Crystal; Space group; Theory; Result
UOICl; R3m, no. 160; r²SCAN+rVV10; magnetisation 0.24 T
RbBe2PuCl8; R-3, no. 148; r²SCAN+rVV10; magnetisation 0.20 T
CuNiMnO4; Imma; r²SCAN+U; "magnetisation 0.66 T; spin polarisation at Fermi level 100 %"
Sc4FeZn3; P4/mmm, no. 123; r2SCAN; "magnetisation 0.071 T; spin polarisation at Fermi level -21 %"
SrI2-type EuI2; -; r²SCAN+rVV10; magnetisation 0.69 T
monophosphate tungsten bronze W5O11(PO4)2; P21/c, no. 14; r²SCAN+U; "magnetisation 0.065 T; spin polarisation at Fermi level 96 %"
HfFe4As2; P42/mnm, no. 136; r2SCAN; "magnetisation 1.16 T; spin polarisation at Fermi level -58 %"
Fe2Pd8Al; C2/m, no. 12; r2SCAN; "magnetisation 0.61 T; spin polarisation at Fermi level -39 %"
MnFePtAl; F-43m; r2SCAN; "magnetisation 0.86 T; spin polarisation at Fermi level -24 %"
MoCrCo2; Fm-3m; r2SCAN; "magnetisation 1.37 T; spin polarisation at Fermi level 66 %"
V3Ru4Ge; R-3m, no. 166; r2SCAN; "magnetisation 0.21 T; spin polarisation at Fermi level 56 %"
CuMn5S8; F-43m, no. 216; r2SCAN; "magnetisation 0.46 T; spin polarisation at Fermi level 100 %"